{"formula": "manganese disilicide (MnSi2)", "sg": "No. 139", "measured": "MnSi2 (phase not stated): density 5.24 g/cm³ (286 K)", "xc": "r2SCAN meta-GGA", "energy above the convex hull [meV per atom]": 39, "cohesive energy [eV atom⁻¹]": 4.39, "electronic density of states at the Fermi level N(EF) [per eV per atom]": 0.17, "bare Sommerfeld coefficient [mJ/(mol K²)]": 1.23, "ρ [g cm⁻³]": 5.29}